Simulation summary

| crystal | space group | system | method | remark | result |
|---|---|---|---|---|---|
| SrGa2Si2O8 | C2/c | Li on Sr's site | DD-RSH-CAM | further charges may be stable | (0/-) level relative to the valence band maximum 2.79 eV; (0/-) level's depth below the conduction band minimum 5.71 eV |
| Ca₂PtO₄ | Imma, no. 74 | - | DFT (r2SCAN) | - | atomization energy per atom with SOC 5.09 eV/atom |